| crystal | symmetry | method | site moments (Cr) [μB] |
|---|---|---|---|
| Ni5CrO4(BO3)2 | Pmc21 | r²SCAN+U | 2.42 |